Calculated properties

At the r2SCAN meta-GGA level, Au5InMg4 (P4/mmm) shows an intraband plasma frequency of 7.41 eV, a root mean square (RMS) electron velocity on the Fermi surface of 11.6 ×10⁵ m/s, a ρ0λ product of 10.9 ×10⁻¹⁶ Ω m², a minimum unscreened plasma frequency of 6.79 eV, a max. plasma freq. of 7.69 eV and a ρλ along the most favorable axis of 10.2 ×10⁻¹⁶ Ω m².